First-principles data

We ran r2SCAN+U+rVV10 on NiRbI₃ in P6₃/mmc and found that its energy above the hull (EAH) is 26 meV per atom, its density ρ is 4.88 g/cm^3 and its formation energy E_f calculated with spin–orbit coupling (SOC) is -0.813 eV/atom.
We ran r2SCAN+U on TaCrCuO₆ in P4₂nm and found that its energy above the hull (EAH) is 75 meV per atom, its density ρ is 7.04 g/cm^3 and its formation energy E_f calculated with spin–orbit coupling (SOC) is -2.061 eV/atom.
When MnCsCl₄ in C2/m is calculated with r2SCAN+U+rVV10, the energy above the hull (EAH) is 91 meV per atom and the density ρ is 3.08 g/cm^3.
When Zr₂HfBa₃O₉ in P3̄m1 is calculated with r2SCAN, the energy above the hull (EAH) is 0.0 meV per atom, the cohesion energy is 6.91 eV/atom, the density ρ is 6.87 g/cm^3 and the formation energy E_f calculated with spin–orbit coupling (SOC) is -3.615 eV/atom.